Computed values

| formula | space group | system | theory | result |
|---|---|---|---|---|
| Ba3Ga3TaSi2O14 | P321 | electrons | r²SCAN + spin-orbit coupling | maximum PF/τ at room temperature 4.0 ×10¹⁰ W/(m K² s); maximum PF/τ at 600 K 12 ×10¹⁰ W/(m K² s); maximum PF/τ at 900 K 18 ×10¹⁰ W/(m K² s) |
| Ba2BN2F | #62 | free holes | HSE06 + spin-orbit coupling | maximum PF/τ at room temperature 9.0 ×10¹⁰ W/(m K² s); maximum PF/τ at 600 K 20 ×10¹⁰ W/(m K² s) |
| ScYO3 | #148 | n-type conduction | r²SCAN + spin-orbit coupling | maximum PF/τ at room temperature 25 ×10¹⁰ W/(m K² s); maximum PF/τ at 600 K 51 ×10¹⁰ W/(m K² s); maximum PF/τ at 900 K 64 ×10¹⁰ W/(m K² s) |
| In2GeS | I-42d | holes | HSE06 + spin-orbit coupling | maximum PF/τ at room temperature 25 ×10¹⁰ W/(m K² s); maximum PF/τ at 600 K 57 ×10¹⁰ W/(m K² s); maximum PF/τ at 900 K 77 ×10¹⁰ W/(m K² s) |